Simulation summary

GaInAsSb (P3m1), +1.5% biaxial strain in the (11-20) plane by r2SCAN meta-GGA → elastic strain energy 4.235 meV per atom, mean biaxial stress (tension positive) 1.603 GPa
tetragonal K2PtCl4(001)/rhombohedral Al2O3(01-12) interface by r2SCAN+rVV10 with HSE06 band edges → hole barrier from K2PtCl4 into Al2O3 1.02 eV, electron barrier from Al2O3 into K2PtCl4 -4.10 eV
amorphous In35Zn26W20Sn19 oxide by r2SCAN+rVV10 (remark: a learned potential made the glass) → harmonic specific heat at 500 K 0.426 J g⁻¹ K⁻¹, harmonic specific heat at 600 K 0.440 J g⁻¹ K⁻¹
CaCuSi3 (I4mm) by r2SCAN meta-GGA → average interband dielectric loss factor ε″ over the 800–2500 nm band 18
Sr3Ag2Sn3 (Cmcm) by r2SCAN meta-GGA → ε_1 at 633 nm 4.1, imaginary relative permittivity (2nk) at 633 nm 17
Ba1 O8 P2 Tc1 (No. 12) by r2SCAN shifted to the HSE06 gap → photon energy hν at the 1 per micron onset of direct absorption 3.62 eV, computed onset–gap separation (E_onset − E_gap) 0.26 eV, photon energy hν at the 10 per micron onset of direct absorption 3.93 eV, α at 589 nm (direct transitions only) 0.00 per μm, theoretical maximum power conversion efficiency of a 0.5 μm thick solar cell from direct absorption 0.9 %
calcium iridium germanide Ca2IrGe3 (No. 69) by r2SCAN meta-GGA → mean atomic volume 22.2 A^3/atom
rubidium silver chloride RbAg2Cl3 (No. 71) by r2SCAN+rVV10 → conduction-band effective mass 0.38 m_0
Fe3 Mn2 O24 P6 V1 (No. 146) by r2SCAN+U shifted to the HSE06 gap → refractive index for 589 nm light polarised normal to the c axis 2.09, n (E ∥ c, λ = 589 nm) 2.11
intermetallic Ta2WAl (No. 225) by DFT (PBEsol) → density of states within about 0.2 eV of the Fermi energy 1.116 states/eV per atom, average Fermi velocity 2.737 10⁵ m/s, second-order elastic constant C11 201.6 GPa, second-order elastic constant C12 217.3 GPa, second-order elastic constant C44 89.38 GPa, free-carrier plasma energy averaged over all directions 4.591 eV
calcium platinum oxide Ca4PtO6 (No. 167), (10-11) slab, outermost layer Ca, subsurface O and, on the other side, outermost layer O, subsurface 2 Ca by r2SCAN meta-GGA → surface energy γ̄ (mean of top and bottom surfaces) 1.32 J m-2, energy of occupied surface states above the valence band maximum 0.32 eV, unoccupied surface-state position below the conduction band edge 1.48 eV, mean direction-averaged surface stress (tensile positive) 0.7 N/m
N1 S3 Tb3 (No. 62), at 300 K by r2SCAN meta-GGA → cubic force at classical thermal amplitudes (% of harmonic) 16, percentage contribution of four-phonon processes to the scattering of heat-carrying phonons 7, coherences' conductivity κ_C as a percentage of total lattice thermal conductivity 6
tantalum vanadium oxide TaVO4 (No. 109) by r2SCAN+U → average phonon frequency of the Ta atoms 163 cm^-1, average phonon frequency of the V atoms 290 cm^-1, average phonon frequency of the O atoms 449 cm^-1
Al4 As1 Bi5 Ga2 (No. 156), on the lattice of Ga2Al4AsSb5 by DFT (PBEsol) → second-order elastic constant C44 20.34 GPa, Poisson's ratio from the Hill-averaged bulk and shear moduli 0.343, longitudinal acoustic velocity (polycrystalline average) 3.733 km/s, isotropic aggregate V_S 1.826 km/s, Debye temperature from elastic constants 201.1 K
In3 P1 S3 (No. 31) by r2SCAN+rVV10 and r2SCAN → electron Fröhlich coupling constant 0.736, binding energy of the electron polaron 18 meV, effective mass of the electron polaron 0.21 m_0, hole Fröhlich coupling constant 2.22, hole polaron stabilization energy 61 meV, ⟨ħω_LO⟩ 24 meV
Ca1 O6 Si2 Zn1 (No. 15) by r2SCAN meta-GGA → hole effective mass along [010] 5.5 m_0, hole mass 9° off the a-axis 7.4 m_0, m_h* (9° from c*) 9.5 m_0
C13 F4 K1 N1 Zn1 (No. 1), no spin by r2SCAN+rVV10 → K_0 85 GPa
TaCr2Si6 (C222) by r2SCAN meta-GGA → Cr NQCC (absolute value) 7.69 MHz, highest Cr NQR frequency 4.10 MHz
As1 Cu3 Se4 (No. 121), Sc on the Cu site (Sc(Cu)) (site 1 of 2), 1 in 12 by DFT (PBEsol) → density of states within about 0.4 eV of the Fermi energy 0.407 states/eV per atom
As1 Ba4 Bi1 O1 (No. 107) by r2SCAN+rVV10 → number of electrons in occupied 5p states per Ba atom 5.9, occupied Ba 5p band center relative to the valence band maximum -13.40 eV, number of electrons in occupied 6s states per Bi atom 1.8, occupied Bi 6s band center relative to the valence band maximum -9.47 eV, number of electrons in occupied 6p states per Bi atom 4.8, occupied Bi 6p band center relative to the valence band maximum -0.95 eV
RbYGeSe3 (P21/m) by r2SCAN+rVV10 → average QTAIM atomic volume of Rb 28.1 Å^3, average QTAIM atomic volume of Y 15.0 Å^3, average QTAIM atomic volume of Ge 19.5 Å^3, average QTAIM atomic volume of Se 37.8 Å^3
ordered LiInTe1.5Se0.5 (No. 5) by HSE06 hybrid DFT → computed band-gap energy 2.25 eV
intermetallic Pt3Au2 (10-11) (No. 166), 9.7 Å film by r2SCAN meta-GGA → electron work function 5.43 eV
B1 O19 Ta7 (No. 6), temperature: 300 by r2SCAN meta-GGA → r2SCAN BTE lattice thermal conductivity along c at 300 K 1.34 W m⁻¹ K⁻¹